Simulation summary

r2SCAN meta-GGA predicts that the Mössbauer hyperfine parameters of 121Sb in cubic double perovskite Sr2GaSbO6 has a Sb IS vs. InSb of 8.92 mm/s and an eQV_zz(Sb) of 0.00 mm/s.